IrSbP [P2$_{1}$/c], element: Sb | r2SCAN, harmonic, at constant volume | lattice specific heat at 298 K in the harmonic approximation (r2SCAN): 66.9 J/(mol K)
CuScS$_{2}$ [P3m1] | r2SCAN, harmonic, at constant volume | lattice specific heat at 298 K in the harmonic approximation (r2SCAN): 90.4 J/(mol K)
Cs2Li2ZrTe4 [C2/m] | r2SCAN, harmonic, at constant volume | lattice specific heat at 298 K in the harmonic approximation (r2SCAN): 213.3 J/(mol K)
K6HgSe4 [P63mc] | r2SCAN+rVV10, harmonic, at constant volume | lattice specific heat at 298 K in the harmonic approximation (r2SCAN): 267 J/(mol K)
SrMgVN$_{3}$ [P2$_{1}$] | r2SCAN, harmonic, at constant volume | lattice specific heat at 298 K in the harmonic approximation (r2SCAN): 110.4 J/(mol K)
CsAuTe [Pmma], element: Te | r2SCAN+rVV10, harmonic, at constant volume | lattice specific heat at 298 K in the harmonic approximation (r2SCAN): 73.8 J/(mol K)
KBr$_{2}$Cl [C2/m] | r2SCAN+rVV10, harmonic, at constant volume | lattice specific heat at 298 K in the harmonic approximation (r2SCAN): 96.8 J/(mol K)
LaRe$_{4}$Ge$_{2}$ [Cmmm], element: Ge | r2SCAN, harmonic, at constant volume | lattice specific heat at 298 K in the harmonic approximation (r2SCAN): 165.2 J/(mol K)
CaBeC [Pnma] | r2SCAN, harmonic, at constant volume | lattice specific heat at 298 K in the harmonic approximation (r2SCAN): 52.5 J/(mol K)
cubic perovskite cesium calcium fluoride (CsCaF3) | r2SCAN, harmonic, at constant volume | lattice specific heat at 298 K in the harmonic approximation (r2SCAN): 114.0 J/(mol K)
ZrCu2Be3 [P6/mmm] | r2SCAN, harmonic, at constant volume | lattice specific heat at 298 K in the harmonic approximation (r2SCAN): 121.8 J/(mol K)
CsOH·2H$_{2}$O [I4mm] | r2SCAN+rVV10, harmonic, at constant volume | lattice specific heat at 298 K in the harmonic approximation (r2SCAN): 117.0 J/(mol K)
Cs$_{2}$AgBi [Cmcm] | r2SCAN+rVV10, harmonic, at constant volume | lattice specific heat at 298 K in the harmonic approximation (r2SCAN): 98.8 J/(mol K)
Cs$_{2}$Mg$_{2}$(SO$_{4}$)$_{3}$ [P2$_{1}$3] | r2SCAN, harmonic, at constant volume | lattice specific heat at 298 K in the harmonic approximation (r2SCAN): 319 J/(mol K)
OsSbS [P21/c], element: Sb | r2SCAN, harmonic, at constant volume | lattice specific heat at 298 K in the harmonic approximation (r2SCAN): 66.9 J/(mol K)
YNiH$_{4}$ [Cmcm], element: Ni | r2SCAN, harmonic, at constant volume | lattice specific heat at 298 K in the harmonic approximation (r2SCAN): 71.4 J/(mol K)